Computed values

Crystal & Symmetry & System & Method & Median free path (heat carriers) [nm] & Median speed (heat carriers) [km/s] & Median lifetime (heat carriers) [ps] \\
\hline
DyAgTe2 & P-421m & temperature: 300 K & r²SCAN+rVV10 & 31 & 1.6 & 18 \\
pyrochlore Ca2Sb2O7 & - & temperature: 300 K & r2SCAN & 68 & 3.9 & 13 \\
Cu2ZnSiTe2S2 & Fmm2 & temperature: 600 K & r2SCAN & 38 & 2.2 & 15 \\
Ba4RhSbO8 & Cmmm & temperature: 300 K & r2SCAN & 36 & 2.6 & 12 \\